With r²SCAN+rVV10, we obtain for a-Te0.64Ga0.3As0.06 (remark: a learned potential made the glass) a vibrational entropy S_vib at 300 K of 5.42 k_B per atom and a zero-point energy of 21.6 meV/atom. With r²SCAN+U+rVV10, we obtain for orthorhombic MoN2F5 (space group No. 71) an isochoric heat capacity CV at T = 50 K of 62.4 J/(mol K), an isochoric heat capacity CV at T = 100 K of 106.4 J/(mol K), an isochoric heat capacity CV at T = 200 K of 144.8 J/(mol K), an isochoric heat capacity CV at T = 298 K of 163.2 J/(mol K), an isochoric heat capacity CV at T = 600 K of 183.2 J/(mol K) and an isochoric heat capacity CV at T = 1000 K of 191.2 J/(mol K). With PBEsol+DMFT, we obtain for Zr4Ru (space group I4/m) a γel of 15.075 mJ/(mol K²). Calculations on Ag2HgGeTe4 (space group I-42m) with r²SCAN+rVV10 yield an energy above the convex hull of 12 meV/atom, a cohesive energy (E_coh) of 2.73 eV atom⁻¹, a Fermi-level density of states of 0.016 per eV per atom, a band-structure Sommerfeld coefficient γ_band of 0.32 mJ/(mol K²), a calculated density of 6.56 g cm⁻³ and a formation energy E_f calculated with spin–orbit coupling (SOC) of -0.085 eV atom⁻¹. With r2SCAN, we obtain for NASICON-type silver zirconium phosphate (AgZr2(PO4)3) a phonon contribution to the entropy (T = 50 K) of 52 J/(mol K), a phonon contribution to the entropy (T = 100 K) of 122 J/(mol K), a phonon contribution to the entropy (T = 200 K) of 254 J/(mol K), a phonon contribution to the entropy (T = 298 K) of 362 J/(mol K), a phonon contribution to the entropy (T = 600 K) of 605 J/(mol K) and a phonon contribution to the entropy (T = 1000 K) of 814 J/(mol K). With PBEsol+DMFT, we obtain for orthorhombic Zn2NiO4 (space group No. 74) a γel of 15.064 mJ/(mol K²). With PET-MAD, harmonic, at constant volume, on a structure that the potential relaxed and DFT didn't, we obtain for monoclinic WTiO5 (space group No. 14) a MLIP harmonic CV(298 K) of 128.8 J/(mol K). Experimentally, Ti3C2Al (P63/mmc) has a Sommerfeld coefficient of 4.5 mJ/(mol K²) (MAX phase, low-temperature heat capacity). With PBEsol+DMFT, we obtain for Ti3C2Al (space group P63/mmc) a γel of 4.584 mJ/(mol K²). Calculations on orthorhombic InSc5N6 (space group No. 47) with PBEsol yield a softest optical mode frequency at q = 0 (negative if unstable) of 112.9 cm-1, an average linear CTE at 300 K of 8.300 ppm/K, an overall Grueneisen parameter (T = 300 K) of 1.834, a Cp(300 K) of 235.6 J/(mol K) and a S(298.15 K) of 206.2 J/(mol K). Calculations on Ho2AlSi2 (space group Immm) with r2SCAN yield an energy above the convex hull of 0.0 meV/atom, a Fermi-level density of states of 0.44 per eV per atom, a band-structure Sommerfeld coefficient γ_band of 5.25 mJ/(mol K²) and a calculated density of 6.90 g cm⁻³. With r2SCAN, we obtain for tetragonal ZnPt4La2Ge3 (space group No. 115) an energy above the convex hull of 0.0 meV/atom, a cohesive energy (E_coh) of 5.39 eV atom⁻¹, a Fermi-level density of states of 0.49 per eV per atom, a band-structure Sommerfeld coefficient γ_band of 11.5 mJ/(mol K²), a calculated density of 11.49 g cm⁻³ and a formation energy E_f calculated with spin–orbit coupling (SOC) of -0.997 eV atom⁻¹. With r²SCAN+rVV10, we obtain for rhombohedral Sn4AuAs3 (space group No. 160) an energy above the convex hull of 107 meV/atom, a cohesive energy (E_coh) of 3.36 eV atom⁻¹, a Fermi-level density of states of 0.23 per eV per atom, a band-structure Sommerfeld coefficient γ_band of 4.32 mJ/(mol K²), a calculated density of 6.16 g cm⁻³ and a formation energy E_f calculated with spin–orbit coupling (SOC) of 0.004 eV atom⁻¹. With a learned potential, harmonic, at constant volume, without any electrons' part, on a structure that the potential relaxed and DFT didn't, we obtain for triclinic CrMg3Li6Ge2O12 (space group No. 1) a MLIP harmonic CV(298 K) of 422 J/(mol K). Calculations on tetragonal Pd2InCa (space group No. 123) with r2SCAN yield an average linear CTE at 300 K of 20.38 ppm/K, an overall Grueneisen parameter (T = 300 K) of 2.638, a Cp(300 K) of 102.16 J/(mol K) and a S(298.15 K) of 170.28 J/(mol K). Calculations on BaSc2Pt9 (space group R-3m) with r2SCAN yield an energy above the convex hull of 195 meV/atom, a cohesive energy (E_coh) of 5.89 eV atom⁻¹, a Fermi-level density of states of 0.79 per eV per atom, a band-structure Sommerfeld coefficient γ_band of 22.4 mJ/(mol K²), a calculated density of 15.01 g cm⁻³ and a formation energy E_f calculated with spin–orbit coupling (SOC) of -0.767 eV atom⁻¹. With a learned potential, harmonic, at constant volume, without any electrons' part, on a structure that the potential relaxed and DFT didn't, we obtain for cubic ordered Hf0.75Zr0.25C (space group No. 221) (element: Hf) a MLIP harmonic CV(298 K) of 37.2 J/(mol K).